Calculated properties

r²SCAN+rVV10 run on MgSnTe2 in P3m1 finished: isochoric specific heat at 298 K = 0.241 J/(g K)
r2SCAN meta-GGA run on BeZnS2 in P3m1, #156 finished: isochoric specific heat at 298 K = 0.597 J/(g K)
r²SCAN+U+rVV10 run on MoO(PO4) in P4/n finished: isochoric specific heat at 298 K = 0.545 J/(g K)
r2SCAN meta-GGA run on Cd2CaAs2 in P-3m1, #164 finished: isochoric specific heat at 298 K = 0.290 J/(g K)
r2SCAN meta-GGA run on NaSi3BO8 in P-1, #2 finished: isochoric specific heat at 298 K = 0.782 J/(g K)
r²SCAN+U run on Sr3MgCoO6 in C2/c finished: isochoric specific heat at 298 K = 0.502 J/(g K)
r2SCAN meta-GGA run on CaSr2BN3 in P4/mmm, #123 finished: isochoric specific heat at 298 K = 0.512 J/(g K)
r2SCAN meta-GGA run on TaLi7O6 in R3, #146 finished: isochoric specific heat at 298 K = 0.764 J/(g K)